crystal, symmetry, case, theory, remark, result
Pd8InAl2, C2/m, -, DFT (r2SCAN), -, total magnetic moment per atom 0.00 μB per atom
CaRhF5, C2/c, hole transport, HSE06+SOC, "The holes are so heavy that they may hop rather than move in bands, which the calculation assumes", thermopower S with 1e+18 carriers/cm³ at 900 K 840 μV K⁻¹; thermopower S with 1e+19 carriers/cm³ at 900 K 642 μV K⁻¹; thermopower S with 1e+20 carriers/cm³ at 900 K 443 μV K⁻¹; thermopower S with 1e+21 carriers/cm³ at 900 K 244 μV K⁻¹
BaMgAsH, P4/nmm, -, PBEsol+D3, -, directional harmonic mean hole mass ⟨1/mh*⟩⁻¹ 0.374 m₀; modulus of rigidity (Hill average) 28.04 GPa; Young's modulus (Voigt–Reuss–Hill average) 68.23 GPa; elastic stiffness c11 100.1 GPa; elastic stiffness c12 15.35 GPa
IrRuZnGa, F-43m, +1% biaxial strain in the (110) plane, DFT-PBEsol, -, electronic density of states near the Fermi level (within about 0.2 eV) 0.946 states/eV per atom; Fermi velocity averaged over the Fermi surface 4.295 10⁵ m/s; ΔE vs. the undeformed cell 3.137 meV atom⁻¹; average in-plane stress (tensile positive) 3.854 GPa
Mg6Pd5Sn, C2/m, "neutral N interstitial, 24-atom cell", DFT (r2SCAN), -, electronic density of states near the Fermi level (within about 0.4 eV) 0.299 states/eV per atom
RhGa5, I4/mcm, -, DFT (r2SCAN), -, density of states at the Fermi energy 0.37 per eV per atom
Ag2Al2TeSe3, C2, electrons, r2SCAN+SOC, -, thermopower S with 1e+18 carriers/cm³ at 600 K -354 μV K⁻¹; thermopower S with 1e+19 carriers/cm³ at 600 K -171 μV K⁻¹; thermopower S with 1e+20 carriers/cm³ at 600 K -54 μV K⁻¹
Pm-3m LuPd(111) on R-3 MgPSe3(0001), -, -, r2SCAN+rVV10, -, minimum interfacial distance 2.52 Å; interface dipole barrier -1.71 eV
Zr2CoSi2, C2/m, +1.6% uniaxial strain along [010], optB86b-vdW, -, electronic density of states near the Fermi level (within about 0.2 eV) 0.717 states/eV per atom
Hf6CuZn5, Immm, -, DFT (r2SCAN), -, volume per atom 17.5 Å³/atom
Y4Ge5Si2, P2/m, -, DFT (r2SCAN), -, ρ_calc 5.61 g/cm³; energy relative to the most stable decomposition products 22 meV atom⁻¹; crystal binding energy relative to isolated atoms 4.83 eV per atom; DOS at EF 0.28 per eV per atom
AgInSbS4(103), Imma, "outermost layer S (out of 3 S), subsurface Sb", DFT (r2SCAN), -, WF 5.39 eV